Computed values

According to DD-RSH-CAM, F on O's site in Sr2(NO3)(OH)3 (P-62m) has a transition level above valence band (+1/0) of 2.65 eV, a transition level below conduction band (+1/0) of 4.88 eV, a transition level above valence band (0/-1) of 3.56 eV and a transition level below conduction band (0/-1) of 3.97 eV.
According to DFT-HSE06, the N vacancy next to a substitutional B impurity at the Al site in wurtzite AlN (remark: B_Al–v_N can rearrange into a lower defect) has a transition level above valence band (+3/+2) of 1.36 eV, a transition level below conduction band (+3/+2) of 4.24 eV, a transition level above valence band (+2/+1) of 1.42 eV, a transition level below conduction band (+2/+1) of 4.18 eV, a transition level above valence band (+1/0) of 4.64 eV and a transition level below conduction band (+1/0) of 0.96 eV.
According to DFT-HSE06, S vacancy in Bi2Se2S (Pnma) (remark: further charges may be stable) has a transition level above valence band (+2/-2) of 1.27 eV and a transition level below conduction band (+2/-2) of 0.26 eV.
According to DFT-r2SCAN, a substitutional Sc impurity at the Hf site next to a substitutional Al impurity at the Hf site in ordered Hf$_{0.5}$Zr$_{0.5}$O$_{2}$ (Pc) (an ordered alloy) (remark: the host may rearrange around Al_Hf–Sc_Hf(+1); the host may rearrange around Al_Hf–Sc_Hf(0)) has a transition level above valence band (+1/0) of -0.04 eV.
According to DD-RSH-CAM, a substitutional Al impurity at the Zn site in Zn$_{2}$MoO$_{7}$Te (P2$_{1}$) (site 2a at 0.02 0 0.26) has a transition level above valence band (+1/0) of 4.77 eV, a transition level below conduction band (+1/0) of 1.39 eV, a transition level above valence band (0/-1) of 5.68 eV and a transition level below conduction band (0/-1) of 0.49 eV.
At the DFT-HSE06 level, a substitutional In impurity at the Cd site in CdMg$_{2}$O$_{3}$ (P$\bar{3}$m1) shows a transition level above valence band (+1/0) of 3.62 eV and a transition level below conduction band (+1/0) of 0.03 eV.
According to DFT-HSE06, a substitutional As impurity at the O site in alpha-quartz SiO$_{2}$ (remark: further charges may be stable) has a transition level above valence band (+3/+2) of 1.16 eV, a transition level below conduction band (+3/+2) of 6.65 eV, a transition level above valence band (+2/+1) of 2.18 eV, a transition level below conduction band (+2/+1) of 5.63 eV, a transition level above valence band (+1/0) of 2.56 eV and a transition level below conduction band (+1/0) of 5.25 eV.
According to DFT-HSE06, a substitutional Li impurity at the Be site in BeZn$_{3}$Te$_{4}$ (P$\bar{4}$3m) has a transition level above valence band (0/-1) of 0.10 eV and a transition level below conduction band (0/-1) of 2.68 eV.
According to r²SCAN with HSE06 band edges, a substitutional Cl impurity at the O site in ordered Ba$_{0.5}$Sr$_{0.5}$O (R$\bar{3}$m) (remark: further charges may be stable) has a transition level above valence band (+1/0) of 3.99 eV and a transition level below conduction band (+1/0) of 0.01 eV.
According to DFT-r2SCAN, a substitutional Na impurity at the Si site in Si–N glass (42.9 at.% Si and 57.1 at.% N) (mean over sites) (remark: the same calculation in HSE06 failed its lab check in oxides; a learned potential made the glass) has a transition level above valence band (-1/-2) of 1.31 eV, a transition level above valence band (-2/-3) of 1.67 eV and a transition level above valence band (-1/-3) of 1.49 eV.
At the r²SCAN with HSE06 band edges level, a native H interstitial in RuMg$_{2}$LiH$_{7}$ (P6$_{3}$/mmc) shows a transition level above valence band (+1/-1) of 3.05 eV and a transition level below conduction band (+1/-1) of 1.50 eV.
At the DFT-HSE06 level, a Ga antisite on the Nb site in NbGaBa$_{2}$O$_{6}$ (Fm$\bar{3}$m) shows a transition level above valence band (-1/-2) of 0.89 eV and a transition level below conduction band (-1/-2) of 3.92 eV.
At the r²SCAN with HSE06 band edges level, Tb on Hg's site in HgCd2O3 (R-3m) (remark: further charges may be stable; 4f levels left out) shows a transition level above valence band (+1/0) of 1.30 eV and a transition level below conduction band (+1/0) of 0.02 eV.
At the r²SCAN with HSE06 band edges level, the Sn vacancy in SnCd$_{2}$SiP$_{4}$ (I$\bar{4}$) (remark: further charges may be stable) shows a transition level above valence band (+2/+1) of 0.73 eV, a transition level below conduction band (+2/+1) of 1.22 eV, a transition level above valence band (+1/0) of 0.78 eV, a transition level below conduction band (+1/0) of 1.18 eV, a transition level above valence band (0/-3) of 1.64 eV and a transition level below conduction band (0/-3) of 0.32 eV.
According to DFT-r2SCAN, a substitutional Be impurity at the Al site in Al$_{0.25}$Hf$_{0.125}$O$_{0.625}$ glass (mean over sites) (remark: the same calculation in HSE06 failed its lab check; a learned potential made the glass) has a transition level above valence band (0/-1) of 0.32 eV.
At the DFT-HSE06 level, Sr on Ag's site in CaAcAgTe3 (P21/m) shows a transition level above valence band (+1/0) of 1.45 eV and a transition level below conduction band (+1/0) of 0.03 eV.